1. CsKS (F-43m, #216): hybrid DFT (HSE06) mh* in the lightest direction (HSE06) 2.21 mₑ, HSE06 hole effective mass along the heaviest direction 2.21 mₑ, smallest HSE06-calculated vertical energy distance from the hole band to the next band near the VB edge 0.00 eV, assured hole DOS mass mdh calculated with the HSE06 hybrid functional 10.76 mₑ